First-principles data

| Compound | Symmetry | Case | Method | Remark | Result |
|---|---|---|---|---|---|
| monoclinic Nd₂CoPtO₆ | P2₁/c | - | r2SCAN+U shifted to the HSE06 gap | - | refractive index along a* (λ = 589 nm) 2.39; refractive index along the c axis at 589 nm 2.41; refractive index n along [010] at λ = 589 nm 2.44 |
| monoclinic Cd₃ZnSe₃Te | Pm | biaxially strained by -2.4% in the (010) plane, cell otherwise fixed | DFT-HSE06 | without LO-TO splitting | top zone-centre optical mode 225 cm-1 |
| hexagonal Sc₂MoFe₃ | P6₃/mmc | - | r2SCAN + SOC | - | orbital moment per Sc atom (M ∥ c) -0.004 Bohr magnetons; Sc orbital moment for magnetization along the a axis 0.000 Bohr magnetons |
| orthorhombic AgMgGaTe₃ | C222₁ | temperature: 300 | Boltzmann equation in r2SCAN+rVV10 | - | BTE-calculated mean phonon thermal conductivity κph at room temperature using the r²SCAN functional 1.80 W/(m K); smallest principal value of the lattice thermal conductivity tensor at room temperature from the Boltzmann transport equation with r²SCAN 1.44 W/(m K); ratio of largest to smallest principal lattice thermal conductivity at room temperature from the phonon Boltzmann equation at the r²SCAN level 1.41; mean relative phonon linewidth at room temperature (dispersion-corrected r2SCAN) 2.4 %; ratio of coherence conductivity κc to total lattice thermal conductivity κL at room temperature (BTE with the r2SCAN functional) 5.29 % |